crystal, space group, system, functional, result, observed
stibnite Sb2S3, Pnma, -0.75% biaxial strain in the (100) plane, HSE06+D3(BJ), calculated smallest direct gap 1.953 eV, "unstrained Sb2S3 (Pnma): smallest direct gap 1.72 eV (single crystal, direct, optical absorption)"
AlPdSn, F4̄3m, -, DFT (PBEsol), density of states within about 0.2 eV of the Fermi level 0.327 states/eV per atom; mean Fermi velocity 10.24 10⁵ m/s; shear modulus (Hill average) 32.39 GPa; Young's modulus (Hill average) 88.20 GPa; elastic constant C11 142.8 GPa; elastic constant C12 88.13 GPa, -
AgS₄Y₅, C2/m, -, r2SCAN meta-GGA, mean Bader charge (Ag) -1.90 e; mean Bader charge (Y) 1.73 e; mean Bader charge (S) -1.69 e, -
PdCu₃ (111) (Pm3̄m)/PrHg (111) (Pm3̄m) interface, -, -, r2SCAN+rVV10, work of separation 2.51 J/m²; shortest distance across 2.62 Å; contact potential 1.16 eV, -